When orthorhombic HfPd₂Cu (Pmmn, no. 59) is calculated with DFT (r2SCAN), the small-sphere absorption in water over the 400–700 nm range is 13 μm²/μm³ and the small-sphere absorption in water over the 700–1350 nm range is 7.2 μm²/μm³. We ran DFT (r2SCAN) on MoIrZn (P4mm) and found that its small-sphere absorption in water over the 400–700 nm range is 7.8 μm²/μm³ and its small-sphere absorption in water over the 700–1350 nm range is 3.7 μm²/μm³. We ran DFT (r2SCAN) on cubic PtCu₂Au (Fm3̄m, no. 225) and found that its small-sphere absorption in water over the 400–700 nm range is 23 μm²/μm³ and its small-sphere absorption in water over the 700–1350 nm range is 4.6 μm²/μm³. When WMo2PtN (P4/mmm) is calculated with DFT (r2SCAN), the small-sphere absorption in water over the 400–700 nm range is 11 μm²/μm³ and the small-sphere absorption in water over the 700–1350 nm range is 3.7 μm²/μm³. When orthorhombic TbReB₄ (Pbam, no. 55) is calculated with DFT (r2SCAN), the small-sphere absorption in water over the 400–700 nm range is 12 μm²/μm³ and the small-sphere absorption in water over the 700–1350 nm range is 5.0 μm²/μm³. We ran DFT (r2SCAN) on trigonal ZrTa₃V₈ (P3m1, no. 156) and found that its small-sphere absorption in water over the 400–700 nm range is 9.5 μm²/μm³ and its small-sphere absorption in water over the 700–1350 nm range is 3.3 μm²/μm³. When Co5Zn2AlB2 (P4/mbm) is calculated with DFT (r2SCAN), the small-sphere absorption in water over the 400–700 nm range is 20 μm²/μm³ and the small-sphere absorption in water over the 700–1350 nm range is 6.3 μm²/μm³. We ran r2SCAN+rVV10 on cubic Ba₆Sn₂OS (Fm3̄m, no. 225) and found that its small-sphere absorption in water over the 400–700 nm range is 19 μm²/μm³ and its small-sphere absorption in water over the 700–1350 nm range is 5.7 μm²/μm³. When Zr4AuC2 (Cmcm) is calculated with DFT (r2SCAN), the small-sphere absorption in water over the 400–700 nm range is 17 μm²/μm³ and the small-sphere absorption in water over the 700–1350 nm range is 6.6 μm²/μm³. We ran DFT (r2SCAN) on Sc2Mg2Ag2AuIn (P-4m2) and found that its small-sphere absorption in water over the 400–700 nm range is 22 μm²/μm³ and its small-sphere absorption in water over the 700–1350 nm range is 6.0 μm²/μm³. When orthorhombic LaYNiCu (Amm2, no. 38) is calculated with DFT (r2SCAN), the small-sphere absorption in water over the 400–700 nm range is 20 μm²/μm³ and the small-sphere absorption in water over the 700–1350 nm range is 6.2 μm²/μm³. When Ba2Ag2Sn (C2/c) is calculated with DFT (r2SCAN), the small-sphere absorption in water over the 400–700 nm range is 23 μm²/μm³ and the small-sphere absorption in water over the 700–1350 nm range is 5.3 μm²/μm³.